Simulation summary

NbLi$_{2}$K$_{3}$F$_{9}$ (space group P-3m1)
functional: r2SCAN
convex hull distance ΔE$_{hull}$: 42 meV atom⁻¹
cohesive energy (E$_{coh}$): 4.50 eV atom⁻¹
D$_{calc}$: 3.19 g/cc

In$_{2}$SrTe$_{2}$Se$_{2}$ (space group Cccm)
functional: r2SCAN+rVV10
electron occupation of the 5s subshell per indium atom: 1.1
centroid of the occupied In 5s PDOS (E$_{VBM}$ = 0): -5.55 eV
electron occupation of the 5p subshell per indium atom: 1.7
electron occupation of the 5s subshell per tellurium atom: 1.7
centroid of the occupied Te 5s PDOS (E$_{VBM}$ = 0): -10.34 eV
electron occupation of the 5p subshell per tellurium atom: 4.6

ScLa$_{3}$O$_{6}$ (space group Cmc2$_{1}$)
functional: r2SCAN
conduction-band effective mass along a: 0.95 m_0
electron effective mass m$_{e}$* along the b direction: 1.4 m_0
effective mass of electrons along the crystallographic c axis: 2.2 m_0

SrMgOTe (space group P63mc)
functional: PBEsol
θ$_{D}$ from elastic constants: 269.6 K

HgZnTe (37.1% Hg) (space group F-43m), randomly substituted solid solution
functional: HSE06
calculated SOC-corrected band gap: 1.05 eV
calculated bowing parameter b of the energy gap: 0.51 eV

Al$_{2}$Cu$_{2}$SeS$_{3}$ (space group C2), F$_{Se}$, under the most favorable growth conditions for the defect
functional: r2SCAN with HSE06 band edges
formation energy in the +1 charge state with the Fermi level at the valence band maximum: 0.67 eV
formation energy in the -1 charge state with the Fermi level at the valence band maximum: 4.83 eV
formation energy in the -2 charge state with the Fermi level at the valence band maximum: 7.89 eV
formation energy in the -3 charge state with the Fermi level at the valence band maximum: 10.74 eV

V$_{2}$RbCsBr$_{8}$ (space group R-3)
functional: r2SCAN+U+rVV10
effective density of states at the valence band edge at room temperature: 5.5e+20 cm^-3
separation of the two highest valence bands in the VBM spin channel: 0.01 eV
ΔE to VB top of opposite spin: 1.17 eV

Cr$_{8}$Fe$_{3}$MgO$_{16}$ (space group P-4m2)
functional: r2SCAN+U shifted to the HSE06 gap
static refractive index n(0): 2.15
ε$_{∞}$: 4.61
index of refraction at 589 nm: 2.23
long-wavelength birefringence: 0.046
birefringence Δn at 589 nm: 0.076
direct absorption edge (α = 1 μm⁻¹): 2.83 eV